Calculated properties

ZrSn2 (Fddd) by vdW-DF-cx => ΔH$_{f}$ -0.50 eV atom⁻¹
NaGeN (P63mc) by PBEsol => ΔH$_{f}$ -0.23 eV atom⁻¹